DFT results

At the HSEsol level, RbTaS3 (P63mc, No. 186) shows a net moment per formula unit of 0.00 μB.
At the r2SCAN level, Co5ZnO8 (F-43m) (remark: another spin order may be lower) shows a magnetic moment of 3.00 μB/formula unit.
At the PBE level, PtFe (P4/mmm) shows a total spin moment per formula unit of 2.88 μB.
At the r2SCAN+U level, V7O8 (I-42m, No. 121) (remark: the magnetic order is undecided) shows a total magnetic moment per formula unit of 0.00 Bohr magnetons.
At the r2SCAN+rVV10 level, KErTe2 (R-3m, No. 166) (remark: 4f moments left out) shows a total moment μ_tot of 0.00 μB per formula unit.
According to r2SCAN, Rb2KPdF6 (I4/m, No. 87) has a total magnetic moment of 0.00 μB/formula unit.
At the PBEsol level, AgMnF3 (Pm-3m, No. 221) (remark: other calculations of this phase find no net moment) shows a magnetic moment per formula unit of 4.77 μB.
According to r2SCAN, FeNi3Ge4 (R3) has a total magnetic moment per formula unit of 0.00 Bohr magnetons.
At the r2SCAN+rVV10 level, MgMn3Se4 (Pmn21, No. 31) shows a magnetic moment of 0.00 μB/formula unit.
According to r2SCAN, Pb3V2O7 (I4/mmm) (remark: another spin order may be lower) has a total magnetic moment per formula unit of 2.00 Bohr magnetons.
At the HSE06+D3 level, SnS2 (I-42d, No. 122) shows a total spin moment of 0.00 μB/formula unit.
At the r2SCAN level, Sc4Pt7As6 (Im-3m, No. 229) shows a net moment of 0.00 μB/formula unit.
According to PBEsol, KRuBi2O6 (R3) (remark: another spin order may be lower) has a total spin moment per formula unit of 1.21 μB.
At the r2SCAN level, Ba4SnP (P4/mmm, No. 123) shows a magnetic moment of 0.92 μB per formula unit.
According to HSE06, α-TiBr3 (remark: other calculations of this phase find no net moment) has a total spin moment of 1.0 μB per formula unit.
According to r2SCAN+rVV10, Rb5Ca2Y5Se12 (Pm) has a total spin moment of 0.00 μB/formula unit.
At the r2SCAN level, Fe2Ir2Pd3 (R3m, No. 160) (remark: another spin order may be lower) shows a magnetic moment of 7.56 μB per formula unit.
At the PBEsol level, FeCoMn2 (F-43m, No. 216) shows a total spin moment of 6.77 μB/formula unit.
At the r2SCAN+U level, Na3Fe2O5 (P1, No. 1) shows a total spin moment per formula unit of 0.00 μB.
According to PBE+U, Tl2MnC2O6 (R-3, No. 148) has a total spin moment of 0.00 μB/formula unit.
At the r2SCAN level, ThSi2-type YSi2 (I41/amd, No. 141) shows a magnetic moment per formula unit of 0.00 μB.
According to HSE06, Mo2AuSe4 (Fd-3m, No. 227) (remark: not the ground state) has a magnetic moment of 5.00 μB/formula unit.
According to r2SCAN+rVV10, PrBi2O4Cl (P4/mmm) (remark: 4f moments left out) has a magnetic moment of 0.00 μB/formula unit.
At the r2SCAN level, CaIn (Pm-3m, No. 221) shows a total moment μ_tot of 0.00 μB per formula unit.